Ta2RuRh (Fm-3m) by r2SCAN -> unit cell volume 254.6 Å³, number of formula units Z 4
Y2RuTe (R-3m) by r2SCAN -> unit cell volume (hexagonal axes, 12 atoms) 314.5 Å³
MgSiAs2 (magnesium silicon arsenide) (No. 8) by r2SCAN -> unit cell volume 376.1 Å³, number of atoms in the cell 16
gamma-manganese(III) oxyhydroxide (No. 14) by r2SCAN -> unit cell volume 135.0 Å³, number of formula units Z 4
MoGd2O4N (No. 12) by PBE -> unit cell volume 453.1 Å³, number of atoms in the cell 32, volume per atom 14.16 Å³
Cu3GdO3 (No. 13) by r2SCAN -> unit cell volume 194.9 Å³, number of atoms in the cell 14
In2Rh (No. 225) by PET-OMAD-S (machine-learned potential) -> unit cell volume 249.3 Å³, number of formula units Z 4
SbGaNAs (No. 160) by PBE+D3(BJ) -> unit cell volume (hexagonal axes) 231.8 Å³, number of atoms in the cell 12, volume per atom 19.32 Å³
Pb4SiGe5 (Imm2) by PBE -> unit cell volume 618.0 Å³, number of atoms in the cell 20
Ruddlesden-Popper Sr2TiO4 (I4/mmm) by PET-OMat-S (machine-learned potential) -> unit cell volume (14 atoms) 195.3 Å³, volume per atom 13.95 Å³
MoCoAs2 (No. 194) by r²SCAN-L -> unit cell volume 120.5 Å³, number of atoms in the cell 8
RaZnAsF (P4/nmm) by r²SCAN+rVV10 -> unit cell volume (Z = 2) 178.6 Å³